Calculated properties

HfZr2Nb2O10 [R-3m]; DFT (PBE); unit cell volume (hexagonal axes, Z = 3): 487.0 Å³; volume per atom: 10.82 Å³
BaCaCu2Si2 [Pmm2]; RPBE; unit cell volume: 143.2 Å³; number of formula units Z: 1; volume per atom: 23.87 Å³